Computed values

La5Ni6 in Cmmm was studied in r2SCAN, where its cell volume equals 478.9 Å³ and its number of formula units Z equals 2.
Within PBE, In3Ga3TeSe5 in Pm is found to have a unit-cell volume (Z = 1) of 297.1 Å³.
Rh2MnGa in Fm-3m was studied in PET-OMat-S (machine-learned potential), where its volume of the conventional unit cell (16 atoms) equals 221.2 Å³.
InGa2Al2P5 in Imm2 was studied in MS-PBEl, where its unit cell volume equals 434.3 Å³ and its number of formula units Z equals 2.
Within PET-MAD-S 1.6 (machine-learned potential), In5S7 in C2/m, No. 12 is found to have a unit cell volume of 553.3 Å³ and a number of atoms in the cell of 24.
La2Mg in P4/mmm, No. 123 was studied in PBEsol, where its cell volume (Z = 2) equals 187.9 Å³.
Within r2SCAN, ThPtSn in F-43m is found to have a cell volume V (12 atoms) of 314.0 Å³.
Within r2SCAN+rVV10, CuAc2RbSe4 in Cmcm, No. 63 is found to have a conventional cell volume (Z = 4) of 1001 Å³.
Within r2SCAN+rVV10, NdSiC6 in P6/mmm, No. 191 is found to have a volume of the unit cell (16 atoms) of 188.6 Å³.
SnIn4Ti2 in P4/mbm, No. 127 was studied in r2SCAN, where its cell volume equals 303.5 Å³ and its number of atoms in the cell equals 14.
Ba4SSe3 in P4/mmm, No. 123 was studied in HSE06, where its volume of the unit cell equals 285.1 Å³ and its number of formula units Z equals 1.
Within SevenNet-0 (machine-learned potential), wurtzite boron phosphide in P6_3mc, No. 186 is found to have a volume of the unit cell of 47.00 Å³, a number of formula units Z of 2 and a volume per atom of 11.75 Å³.
Zn2CdSnO4 in P3m1, No. 156 was studied in PET-OMat-S (machine-learned potential), where its cell volume equals 120.8 Å³ and its number of formula units Z equals 1.
Hf2CN in Pm, No. 6 was studied in CHGNet 0.3.0 (machine-learned potential), where its volume of the unit cell equals 145.6 Å³ and its number of formula units Z equals 3.
BiHgBaNa in F-43m, No. 216 was studied in PBEsol, where its unit-cell volume (16 atoms) equals 517.6 Å³.
Within MACE-MPA-0 (machine-learned potential), VBaO3 in P2_1/m, No. 11 is found to have a conventional cell volume of 181.5 Å³ and a number of formula units Z of 2.